DFT results

With r²SCAN+U, we obtain for SrCoO2F (space group Pna21) a unit cell volume of 245.2 Å³ and a number of atoms in the cell of 20. Calculations on orthorhombic VCr2C2 (space group Cmcm) with PBEsol yield a unit cell volume (Z = 4) of 179.0 Å³ and a volume per atom of 8.950 Å³. With r2SCAN, we obtain for trigonal ScCuS2 (space group P3m1) a unit cell volume (Z = 1) of 72.61 Å³ and a volume per atom of 18.15 Å³. Calculations on trigonal MgPb2SSe2 (space group P-3m1) with PBE yield a unit cell volume of 155.9 Å³ and a number of atoms in the cell of 6. Calculations on tetragonal CuAu3Ga3AlTe8 (space group P-4) with r²SCAN+rVV10 yield a unit cell volume (16 atoms) of 462.2 Å³. Calculations on monoclinic Sn3SiO8 (space group P2) with rigid-ion Morse (force field) yield a unit cell volume of 131.2 Å³ and a number of formula units Z of 1. With r²SCAN+U, we obtain for monoclinic NaCu4O(PO4)2Cl (space group P21/c) a unit cell volume (68 atoms) of 840.5 Å³ and a volume per atom of 12.36 Å³. Calculations on rhombohedral MgSc2HfO6 (space group R3) with SevenNet-0 (machine-learned potential) yield a unit cell volume (hexagonal axes) of 354.7 Å³ and a number of atoms in the cell of 30. With PET-OMat-S (machine-learned potential), we obtain for hexagonal Cu6GaBi (space group P-6m2) a unit cell volume (Z = 1) of 115.7 Å³. With r2SCAN, we obtain for ScAl3N4 (space group Cm) a unit cell volume (16 atoms) of 181.6 Å³. With MACE-MPA-0 (machine-learned potential), we obtain for AuCu3Sn4 (space group P-3m1) a unit cell volume (Z = 1) of 163.6 Å³. Calculations on orthorhombic Ce2TiO5 (space group Pnma) with r²SCAN+U yield a unit cell volume of 483.2 Å³ and a number of atoms in the cell of 32.